According to r²SCAN + spin-orbit coupling, TmAgSi [P-62m] (remark: The undoped crystal's own electrons and holes change the coefficient by 10 μV/K or more up to 10²¹ per cm³ at 300 K, up to 10²¹ at 600 K and up to 10²¹ at 900 K, and the second set's often at heavier doping and lower temperature too. Those values, of which some even have their sign reversed, hang on the overlap, and on giving electrons and holes the same relaxation time. r2SCAN can close a real gap. In the DFT code and without spin-orbit coupling, HSE06 gives these bands no gap) has a undoped conductivity over relaxation time (300 K) of 42 ×10¹⁸ per Ω m s, a undoped conductivity over relaxation time (600 K) of 46 ×10¹⁸ per Ω m s and a undoped conductivity over relaxation time (900 K) of 51 ×10¹⁸ per Ω m s.
At the r²SCAN+U + spin-orbit coupling level, magnesium nickel oxide (MgNiO3) [R-3, rhombohedral] shows a undoped conductivity over relaxation time (a, 900 K) of 0.00020 ×10¹⁸ per Ω m s and a undoped conductivity over relaxation time (c, 900 K) of 0.00022 ×10¹⁸ per Ω m s.
At the r²SCAN + spin-orbit coupling level, AgTeSe3 [C2/m] (remark: The undoped crystal's own electrons and holes change the coefficient by 10 μV/K or more up to 10²⁰ per cm³ at 300 K, up to 10²⁰ at 600 K and up to 10²¹ at 900 K, and the second set's often at heavier doping and lower temperature too. Those values, of which some even have their sign reversed, hang on the overlap, and on giving electrons and holes the same relaxation time. r2SCAN can close a real gap. HSE06 gives these bands a gap of 0.16 eV) shows a undoped conductivity over relaxation time (third, 300 K) of 2.3 ×10¹⁸ per Ω m s, a undoped conductivity over relaxation time (third, 600 K) of 3.6 ×10¹⁸ per Ω m s and a undoped conductivity over relaxation time (third, 900 K) of 4.8 ×10¹⁸ per Ω m s.
At the HSE06 + spin-orbit coupling level, copper beryllium gallium telluride (CuBe2GaTe4) [I-42m, tetragonal] shows a undoped conductivity over relaxation time (a, 900 K) of 0.00067 ×10¹⁸ per Ω m s and a undoped conductivity over relaxation time (c, 900 K) of 0.00070 ×10¹⁸ per Ω m s.
At the r²SCAN + spin-orbit coupling level, NbO2 [C2/m] (remark: The undoped crystal's own electrons and holes change the coefficient by 10 μV/K or more up to 10²¹ per cm³ at 300 K, up to 10²¹ at 600 K and up to 10²¹ at 900 K, and the second set's often at heavier doping and lower temperature too. Those values, of which some even have their sign reversed, hang on the overlap, and on giving electrons and holes the same relaxation time. r2SCAN can close a real gap. HSE06 gives these bands a gap of 0.33 eV) shows a undoped conductivity over relaxation time (best conducting, 300 K) of 6.4 ×10¹⁸ per Ω m s, a undoped conductivity over relaxation time (best conducting, 600 K) of 14 ×10¹⁸ per Ω m s, a undoped conductivity over relaxation time (best conducting, 900 K) of 22 ×10¹⁸ per Ω m s, a undoped conductivity over relaxation time (second, 300 K) of 5.2 ×10¹⁸ per Ω m s, a undoped conductivity over relaxation time (second, 600 K) of 9.5 ×10¹⁸ per Ω m s and a undoped conductivity over relaxation time (second, 900 K) of 13 ×10¹⁸ per Ω m s.
At the HSE06 + spin-orbit coupling level, Pt2S3 [R-3m] shows a undoped conductivity over relaxation time (a, 300 K) of 290 ×10¹⁸ per Ω m s, a undoped conductivity over relaxation time (a, 600 K) of 290 ×10¹⁸ per Ω m s and a undoped conductivity over relaxation time (a, 900 K) of 290 ×10¹⁸ per Ω m s.
At the HSE06 + spin-orbit coupling level, AgAuP3 [C2/m] shows a undoped conductivity over relaxation time (best conducting, 300 K) of 5e-05 ×10¹⁸ per Ω m s, a undoped conductivity over relaxation time (best conducting, 600 K) of 0.029 ×10¹⁸ per Ω m s, a undoped conductivity over relaxation time (best conducting, 900 K) of 0.32 ×10¹⁸ per Ω m s, a undoped conductivity over relaxation time (second, 300 K) of 1.8e-05 ×10¹⁸ per Ω m s, a undoped conductivity over relaxation time (second, 600 K) of 0.011 ×10¹⁸ per Ω m s and a undoped conductivity over relaxation time (second, 900 K) of 0.12 ×10¹⁸ per Ω m s.
At the r²SCAN + spin-orbit coupling level, CaRh2B2 [Fddd] (remark: The undoped crystal's own electrons and holes change the coefficient by 10 μV/K or more up to 10²¹ per cm³ at 300 K, up to 10²¹ at 600 K and up to 10²¹ at 900 K, and the second set's often at heavier doping and lower temperature too. Those values hang on the overlap, and on giving electrons and holes the same relaxation time. r2SCAN can close a real gap. HSE06 gives these bands no gap) shows a undoped conductivity over relaxation time (c, 300 K) of 65 ×10¹⁸ per Ω m s, a undoped conductivity over relaxation time (c, 600 K) of 73 ×10¹⁸ per Ω m s and a undoped conductivity over relaxation time (c, 900 K) of 85 ×10¹⁸ per Ω m s.
According to r²SCAN + spin-orbit coupling, GeTe2 [I-42d, tetragonal] (remark: The undoped crystal's own electrons and holes change the coefficient by 10 μV/K or more up to 10¹⁹ per cm³ at 600 K and up to 10²⁰ at 900 K, and the second set's often at heavier doping and lower temperature too. Those values, of which some even have their sign reversed, hang on the gap, and on giving electrons and holes the same relaxation time. r2SCAN usually makes a gap too narrow. HSE06 gives these bands a gap of 0.61 eV) has a undoped conductivity over relaxation time (300 K) of 0.011 ×10¹⁸ per Ω m s, a undoped conductivity over relaxation time (600 K) of 0.32 ×10¹⁸ per Ω m s and a undoped conductivity over relaxation time (900 K) of 1.4 ×10¹⁸ per Ω m s.
According to HSE06 + spin-orbit coupling, ZnSnAsP [R3m, rhombohedral] has a undoped conductivity over relaxation time (300 K) of 1.4e-05 ×10¹⁸ per Ω m s, a undoped conductivity over relaxation time (600 K) of 0.011 ×10¹⁸ per Ω m s and a undoped conductivity over relaxation time (900 K) of 0.15 ×10¹⁸ per Ω m s.
According to HSE06 + spin-orbit coupling, Ba2AuAs [Fm-3m] has a undoped conductivity over relaxation time (600 K) of 0.0054 ×10¹⁸ per Ω m s and a undoped conductivity over relaxation time (900 K) of 0.16 ×10¹⁸ per Ω m s.
According to r²SCAN + spin-orbit coupling, strontium rhodium niobium oxide (Sr4RhNbO8) [Cmmm, orthorhombic] has a undoped conductivity over relaxation time (a, 900 K) of 0.00062 ×10¹⁸ per Ω m s, a undoped conductivity over relaxation time (b, 900 K) of 1.8e-05 ×10¹⁸ per Ω m s and a undoped conductivity over relaxation time (c, 900 K) of 0.00061 ×10¹⁸ per Ω m s.
According to r²SCAN + spin-orbit coupling, scandium niobium sulfide (ScNbS4) [C2/m, monoclinic] (remark: The undoped crystal's own electrons and holes change the coefficient by 10 μV/K or more up to 10²⁰ per cm³ at 300 K, up to 10²⁰ at 600 K and up to 10²⁰ at 900 K, and the second set's often at heavier doping and lower temperature too. Those values, of which some even have their sign reversed, hang on the gap, and on giving electrons and holes the same relaxation time. r2SCAN usually makes a gap too narrow. HSE06 gives these bands a gap of 0.32 eV) has a undoped conductivity over relaxation time (300 K) of 2.4 ×10¹⁸ per Ω m s, a undoped conductivity over relaxation time (600 K) of 7.1 ×10¹⁸ per Ω m s and a undoped conductivity over relaxation time (900 K) of 13 ×10¹⁸ per Ω m s.
According to r²SCAN + spin-orbit coupling, AlGeSe [R-3m, rhombohedral] (remark: The undoped crystal's own electrons and holes change the coefficient by 10 μV/K or more up to 10¹⁸ per cm³ at 900 K, and the second set's often at heavier doping and lower temperature too. Those values hang on the gap, and on giving electrons and holes the same relaxation time. r2SCAN usually makes a gap too narrow. HSE06 gives these bands a gap of 1.27 eV) has a undoped conductivity over relaxation time (600 K) of 0.00047 ×10¹⁸ per Ω m s and a undoped conductivity over relaxation time (900 K) of 0.021 ×10¹⁸ per Ω m s.
According to HSE06 + spin-orbit coupling, yttrium scandium sulfide (Y3ScS6) [P21/m, monoclinic] has a undoped conductivity over relaxation time (900 K) of 5.7e-05 ×10¹⁸ per Ω m s.
According to HSE06 + spin-orbit coupling, Sr2Bi3 [Pnna] has a undoped conductivity over relaxation time (c, 300 K) of 180 ×10¹⁸ per Ω m s, a undoped conductivity over relaxation time (c, 600 K) of 180 ×10¹⁸ per Ω m s and a undoped conductivity over relaxation time (c, 900 K) of 180 ×10¹⁸ per Ω m s.
At the r²SCAN + spin-orbit coupling level, ZnPdTeO6 [P-31c, trigonal] shows a undoped conductivity over relaxation time (a, 900 K) of 0.00019 ×10¹⁸ per Ω m s.
At the HSE06 + spin-orbit coupling level, trigonal Ge2Sb2Te5 shows a undoped conductivity over relaxation time (300 K) of 0.0054 ×10¹⁸ per Ω m s, a undoped conductivity over relaxation time (600 K) of 0.22 ×10¹⁸ per Ω m s and a undoped conductivity over relaxation time (900 K) of 1.2 ×10¹⁸ per Ω m s.
At the HSE06 + spin-orbit coupling level, CrB-type NbB [Cmcm] shows a undoped conductivity over relaxation time (c, 300 K) of 560 ×10¹⁸ per Ω m s, a undoped conductivity over relaxation time (c, 600 K) of 550 ×10¹⁸ per Ω m s and a undoped conductivity over relaxation time (c, 900 K) of 540 ×10¹⁸ per Ω m s.
According to HSE06 + spin-orbit coupling, iridium antimonide (IrSb2) [P21/c, monoclinic] has a undoped conductivity over relaxation time (600 K) of 0.0073 ×10¹⁸ per Ω m s and a undoped conductivity over relaxation time (900 K) of 0.17 ×10¹⁸ per Ω m s.
At the r²SCAN + spin-orbit coupling level, potassium lanthanum palladium oxide (KLaPdO3) [C2/m, monoclinic] (remark: The undoped crystal's own electrons and holes change the coefficient by 10 μV/K or more up to 10¹⁹ per cm³ at 600 K and up to 10²⁰ at 900 K, and the second set's often at heavier doping and lower temperature too. Those values, of which some even have their sign reversed, hang on the gap, and on giving electrons and holes the same relaxation time. r2SCAN usually makes a gap too narrow. HSE06 gives these bands a gap of 2.19 eV) shows a undoped conductivity over relaxation time (best conducting, 600 K) of 0.091 ×10¹⁸ per Ω m s, a undoped conductivity over relaxation time (best conducting, 900 K) of 1.4 ×10¹⁸ per Ω m s, a undoped conductivity over relaxation time (second, 600 K) of 0.0041 ×10¹⁸ per Ω m s, a undoped conductivity over relaxation time (second, 900 K) of 0.049 ×10¹⁸ per Ω m s, a undoped conductivity over relaxation time (third, 600 K) of 0.00069 ×10¹⁸ per Ω m s and a undoped conductivity over relaxation time (third, 900 K) of 0.0079 ×10¹⁸ per Ω m s.
According to HSE06 + spin-orbit coupling, rhodium tin sulfide (RhSnS) [P21/c, monoclinic] has a undoped conductivity over relaxation time (best conducting, 300 K) of 0.00019 ×10¹⁸ per Ω m s, a undoped conductivity over relaxation time (best conducting, 600 K) of 0.090 ×10¹⁸ per Ω m s, a undoped conductivity over relaxation time (best conducting, 900 K) of 0.88 ×10¹⁸ per Ω m s, a undoped conductivity over relaxation time (second, 300 K) of 0.00017 ×10¹⁸ per Ω m s, a undoped conductivity over relaxation time (second, 600 K) of 0.076 ×10¹⁸ per Ω m s and a undoped conductivity over relaxation time (second, 900 K) of 0.76 ×10¹⁸ per Ω m s.
At the r²SCAN + spin-orbit coupling level, Ga2AlAsTe3 [Cm, monoclinic] (remark: The undoped crystal's own electrons and holes change the coefficient by 10 μV/K or more up to 10¹⁹ per cm³ at 600 K and up to 10¹⁹ at 900 K, and the second set's often at heavier doping and lower temperature too. Those values, of which some even have their sign reversed, hang on the gap, and on giving electrons and holes the same relaxation time. r2SCAN usually makes a gap too narrow. HSE06 gives these bands a gap of 0.75 eV) shows a undoped conductivity over relaxation time (best conducting, 300 K) of 0.00085 ×10¹⁸ per Ω m s, a undoped conductivity over relaxation time (best conducting, 600 K) of 0.17 ×10¹⁸ per Ω m s, a undoped conductivity over relaxation time (best conducting, 900 K) of 1.4 ×10¹⁸ per Ω m s, a undoped conductivity over relaxation time (second, 300 K) of 0.00066 ×10¹⁸ per Ω m s, a undoped conductivity over relaxation time (second, 600 K) of 0.13 ×10¹⁸ per Ω m s and a undoped conductivity over relaxation time (second, 900 K) of 0.98 ×10¹⁸ per Ω m s.
At the r²SCAN + spin-orbit coupling level, SeS2 [C2, monoclinic] shows a undoped conductivity over relaxation time (best conducting, 900 K) of 0.00056 ×10¹⁸ per Ω m s, a undoped conductivity over relaxation time (second, 900 K) of 0.00037 ×10¹⁸ per Ω m s and a undoped conductivity over relaxation time (third, 900 K) of 0.00019 ×10¹⁸ per Ω m s.
At the HSE06 + spin-orbit coupling level, barium rhodium silicide (BaRh2Si9) [C2/c, monoclinic] shows a undoped conductivity over relaxation time (third, 300 K) of 0.0018 ×10¹⁸ per Ω m s, a undoped conductivity over relaxation time (third, 600 K) of 0.14 ×10¹⁸ per Ω m s and a undoped conductivity over relaxation time (third, 900 K) of 0.81 ×10¹⁸ per Ω m s.
According to r²SCAN + spin-orbit coupling, Ca3Ge2As4 [P21/c] (remark: The undoped crystal's own electrons and holes change the coefficient by 10 μV/K or more up to 10¹⁸ per cm³ at 900 K, and the second set's often at heavier doping and lower temperature too. Those values hang on the gap, and on giving electrons and holes the same relaxation time. r2SCAN usually makes a gap too narrow. In the DFT code and without spin-orbit coupling, HSE06 gives these bands a gap of 1.22 eV) has a undoped conductivity over relaxation time (600 K) of 0.00094 ×10¹⁸ per Ω m s and a undoped conductivity over relaxation time (900 K) of 0.030 ×10¹⁸ per Ω m s.
At the r²SCAN + spin-orbit coupling level, sodium copper sulfide (Na2Cu4S3) [C2/m, monoclinic] (remark: The undoped crystal's own electrons and holes change the coefficient by 10 μV/K or more up to 10¹⁹ per cm³ at 300 K, up to 10²⁰ at 600 K and up to 10²⁰ at 900 K, and the second set's often at heavier doping and lower temperature too. Those values hang on the gap, and on giving electrons and holes the same relaxation time. r2SCAN usually makes a gap too narrow. HSE06 gives these bands a gap of 0.78 eV) shows a undoped conductivity over relaxation time (best conducting, 300 K) of 0.24 ×10¹⁸ per Ω m s, a undoped conductivity over relaxation time (best conducting, 600 K) of 2.1 ×10¹⁸ per Ω m s, a undoped conductivity over relaxation time (best conducting, 900 K) of 5.8 ×10¹⁸ per Ω m s, a undoped conductivity over relaxation time (second, 300 K) of 0.12 ×10¹⁸ per Ω m s, a undoped conductivity over relaxation time (second, 600 K) of 1.1 ×10¹⁸ per Ω m s and a undoped conductivity over relaxation time (second, 900 K) of 3.0 ×10¹⁸ per Ω m s.
According to HSE06 + spin-orbit coupling, strontium zirconium nitride (SrZrN2) [R-3m, rhombohedral] has a undoped conductivity over relaxation time (a, 600 K) of 0.00011 ×10¹⁸ per Ω m s, a undoped conductivity over relaxation time (a, 900 K) of 0.0087 ×10¹⁸ per Ω m s, a undoped conductivity over relaxation time (c, 600 K) of 8.7e-05 ×10¹⁸ per Ω m s and a undoped conductivity over relaxation time (c, 900 K) of 0.0073 ×10¹⁸ per Ω m s.
According to HSE06 + spin-orbit coupling, Cd2GeAs4 [Pnma, orthorhombic] has a undoped conductivity over relaxation time (a, 600 K) of 0.0034 ×10¹⁸ per Ω m s, a undoped conductivity over relaxation time (a, 900 K) of 0.062 ×10¹⁸ per Ω m s, a undoped conductivity over relaxation time (b, 600 K) of 0.0064 ×10¹⁸ per Ω m s, a undoped conductivity over relaxation time (b, 900 K) of 0.11 ×10¹⁸ per Ω m s, a undoped conductivity over relaxation time (c, 600 K) of 0.0087 ×10¹⁸ per Ω m s and a undoped conductivity over relaxation time (c, 900 K) of 0.13 ×10¹⁸ per Ω m s.
At the r²SCAN + spin-orbit coupling level, silver bismuth indium sulfide (Ag4Bi3InS8) [R-3m, rhombohedral] (remark: The undoped crystal's own electrons and holes change the coefficient by 10 μV/K or more up to 10²⁰ per cm³ at 300 K, up to 10²¹ at 600 K and up to 10²¹ at 900 K, and the second set's often at heavier doping and lower temperature too. Those values hang on the overlap, and on giving electrons and holes the same relaxation time. r2SCAN can close a real gap. HSE06 gives these bands a gap of 0.06 eV) shows a undoped conductivity over relaxation time (300 K) of 13 ×10¹⁸ per Ω m s, a undoped conductivity over relaxation time (600 K) of 15 ×10¹⁸ per Ω m s and a undoped conductivity over relaxation time (900 K) of 19 ×10¹⁸ per Ω m s.
According to r²SCAN + spin-orbit coupling, Ag2GeO3 [Cmc21, orthorhombic] (remark: The undoped crystal's own electrons and holes change the coefficient by 10 μV/K or more up to 10¹⁸ per cm³ at 300 K, up to 10²⁰ at 600 K and up to 10²⁰ at 900 K, and the second set's often at heavier doping and lower temperature too. Those values, of which some even have their sign reversed, hang on the gap, and on giving electrons and holes the same relaxation time. r2SCAN usually makes a gap too narrow. HSE06 gives these bands a gap of 1.18 eV) has a undoped conductivity over relaxation time (c, 300 K) of 0.026 ×10¹⁸ per Ω m s, a undoped conductivity over relaxation time (c, 600 K) of 0.69 ×10¹⁸ per Ω m s and a undoped conductivity over relaxation time (c, 900 K) of 2.5 ×10¹⁸ per Ω m s.
According to r²SCAN + spin-orbit coupling, Ca2AgSi3 [Fmmm] (remark: The undoped crystal's own electrons and holes change the coefficient by 10 μV/K or more up to 10²¹ per cm³ at 300 K, up to 10²¹ at 600 K and up to 10²¹ at 900 K, and the second set's often at heavier doping and lower temperature too. Those values, of which some even have their sign reversed, hang on the overlap, and on giving electrons and holes the same relaxation time. r2SCAN can close a real gap. HSE06 gives these bands no gap) has a undoped conductivity over relaxation time (300 K) of 76 ×10¹⁸ per Ω m s, a undoped conductivity over relaxation time (600 K) of 76 ×10¹⁸ per Ω m s and a undoped conductivity over relaxation time (900 K) of 78 ×10¹⁸ per Ω m s.